Task: estimate the a search for other structures (r2SCAN, from learned potentials' guesses) result for Ag2CdSiTe4 (space group I-4, tetragonal).
Answer: energy of the lowest competing structure found in a search relative to this crystal 7 meV/atom